Crystal & Space group & Theory & Result \\
\hline
silicon monoselenide & Pmna & r2SCAN & unit cell volume 222.8 Å³; number of atoms in the cell 8 \\
Ti2AlC MAX phase & P63/mmc & HISS & cell volume 108.3 Å³; number of formula units Z 2; volume per atom 13.54 Å³ \\
Ca3IrO6 & R-3 & MACE-MPA-0 (machine-learned potential) & unit cell volume (hexagonal axes) 853.9 Å³; number of atoms in the cell 60 \\
Bi1 N3 W1 & R3c & PET-OMat-S (machine-learned potential) & unit cell volume (hexagonal axes, Z = 6) 400.8 Å³ \\